Simulation summary

Task: estimate the r²SCAN result for Sc2IrPdAl4 (space group Amm2, no. 38).
Answer: energy above hull 40 meV/atom, cohesive energy 5.06 eV/atom, states at Fermi level 0.53 per eV per atom, unenhanced Sommerfeld coefficient 10.08 mJ/(mol K²), density 5.98 g/cm³ and formation energy with spin-orbit coupling -0.856 eV/atom

Q: What does r²SCAN give for Ti3Ru2Au (space group P4/mmm)?
A: The energy above hull is 77 meV/atom, the cohesive energy is 5.65 eV/atom, the states at Fermi level is 0.71 per eV per atom, the unenhanced Sommerfeld coefficient is 9.96 mJ/(mol K²), the density is 9.81 g/cm³ and the formation energy with spin-orbit coupling is -0.654 eV/atom.

Task: estimate the r²SCAN result for CrIr5 (space group P-62m, no. 189).
Answer: energy above hull 86 meV/atom, cohesive energy 6.61 eV/atom, states at Fermi level 0.85 per eV per atom, unenhanced Sommerfeld coefficient 12.06 mJ/(mol K²), density 20.12 g/cm³ and formation energy with spin-orbit coupling -0.092 eV/atom

Task: estimate the r²SCAN result for Ta4ZnSiC2 (space group P-6m2, no. 187).
Answer: energy above hull 120 meV/atom, cohesive energy 7.14 eV/atom, states at Fermi level 0.34 per eV per atom, unenhanced Sommerfeld coefficient 6.40 mJ/(mol K²), density 12.47 g/cm³ and formation energy with spin-orbit coupling -0.493 eV/atom

Task: estimate the r²SCAN result for a-Fe-Al-Ta (18 at.% Al and 9 at.% Ta, balance Fe) (remark: a learned potential made the glass; some cells are partly ordered).
Answer: vibrational entropy at 300 K 3.54 k_B per atom and zero-point energy 38.3 meV/atom

Q: What does PBEsol+DMFT give for Ti2VB2 (space group P4/mbm, no. 127)?
A: The electronic heat capacity coefficient γ is 15.765 mJ/(mol K²).

Task: estimate the r²SCAN result for BaSb2B4O12 (space group C2/c, no. 15).
Answer: vibrational entropy (50 K) 25 J/(mol K), vibrational entropy (100 K) 78 J/(mol K), vibrational entropy (200 K) 194 J/(mol K), vibrational entropy (298 K) 296 J/(mol K), vibrational entropy (600 K) 538 J/(mol K) and vibrational entropy (1000 K) 752 J/(mol K)

Task: estimate the PBEsol, quasi-harmonic to first order, at constant pressure, with the electrons' part, if any result for MnCoB2 (space group Pmn2_1, no. 31).
Answer: heat capacity at constant pressure at 300 K by PBEsol 74.0 J/(mol K)